Simulation summary

V3C (space group #62) was studied in r2SCAN meta-GGA, where its cell volume (Z = 4) equals 174.2 Å³.